r2SCAN meta-GGA predicts that Ti<sub>4</sub>C<sub>3</sub>Cl (P6<sub>3</sub>/mmc, no. 194) has a unit cell volume of 187.2 Å³ and a number of atoms in the cell of 16. r2SCAN meta-GGA gives hR24-WB<sub>3</sub> a conventional cell volume (hexagonal axes) of 219.4 Å³, a number of formula units Z of 6 and a volume per atom of 9.140 Å³. HISS gives TiMo<sub>2</sub>N (P4/nmm, no. 129) a unit cell volume of 99.81 Å³ and a number of formula units Z of 2. SCAN+rVV10 predicts that Sn<sub>2</sub>TiSe<sub>6</sub> (P-31m, no. 162) has a volume of the unit cell of 227.9 Å³ and a number of formula units Z of 1. r²SCAN+U gives orthorhombic perovskite MgTiO3 (Pnma) a unit-cell volume (Z = 4) of 197.2 Å³. MACE-MPA-0 (machine-learned potential) gives rhombohedral TiBiFe₂O₆ (R3) (remark: not the ground state) a unit cell volume (hexagonal axes) of 366.2 Å³ and a number of atoms in the cell of 30. vdW-DF gives Cd<sub>5</sub>ZnS<sub>4</sub>Te<sub>2</sub> (Pmm2, no. 25) a cell volume V (Z = 1) of 349.3 Å³. DFT-LDA predicts that PdO2F2 (P-1) (remark: doubtful: it relaxed to a cell whose proportions differ from the given one's by over 8%) has a cell volume V of 112.5 Å³ and a number of atoms in the cell of 10.